Task: estimate the r2SCAN result for PtPd2Ni (R3m) (remark: doubtful; another spin order may be lower).
Answer: net magnetic moment per f.u. 1.63 Bohr magnetons

Q: What does PBEsol give for LaMn2Si2 (I4/mmm) (remark: other calculations of this phase find no net moment)?
A: The magnetic moment per formula unit is 3.63 μB.

Q: What does HSE06 give for Na15Sc7Ir8O30 (C2/m)?
A: The net magnetic moment is 0.00 μB/formula unit.

Q: What does PBEsol give for Zn3InFeO6 (R3m) (remark: other calculations of this phase find no net moment)?
A: The magnetic moment is 2.71 μB/formula unit.

Task: estimate the r2SCAN result for BaTa8Se5 (Cmmm).
Answer: net magnetic moment 0.00 μB per formula unit

Task: estimate the r²SCAN+rVV10 result for Mg2MnAs2 (P-3m1).
Answer: magnetic moment 0.00 μB/formula unit

Q: What does HSE06 give for delafossite copper scandium oxide (R-3m)?
A: The net moment per formula unit is 0.00 μB.

Task: estimate the r2SCAN result for Dy5Mo(BO3)6 (P-1) (remark: 4f moments left out; the magnetic order is undecided).
Answer: net moment 3.0 μB/formula unit

Task: estimate the r2SCAN result for ScNi5 (P6/mmm).
Answer: magnetic moment 1.92 μB/formula unit

Q: What does r2SCAN give for PdPt7 (Fm-3m)?
A: The magnetic moment is 0.00 μB per formula unit.

Q: What does r²SCAN+U+rVV10 give for RbVBr3 (P-3c1)?
A: The total magnetic moment per formula unit is 0.00 μB.

Task: estimate the r2SCAN result for YbMoO4Cl (P-1).
Answer: net magnetic moment 1.00 μB/formula unit